## triclinic HgGeF₃ (P1̄, triclinic)
r²SCAN+rVV10 results
mean electron effective mass: 0.27 electron masses

## monoclinic Rb₂LaNpSe₄ (P2/m, monoclinic)
r²SCAN+rVV10 results
mean electron effective mass: 0.59 electron masses